[r2SCAN] monoclinic W2Co3Pt4 (#12): energy above the convex hull = 85 meV/atom, energy of cohesion = 6.02 eV/atom, electronic density of states at the Fermi level N(EF) = 0.55 per eV per atom, bare Sommerfeld coefficient = 11.61 mJ/(mol K²), volumetric mass density = 17.63 g/cm³, formation enthalpy with spin-orbit coupling = -0.135 eV/atom
[PBEsol+DMFT] PtPdTl (C2/m): linear specific heat coefficient γ = 2.325 mJ/(mol K²)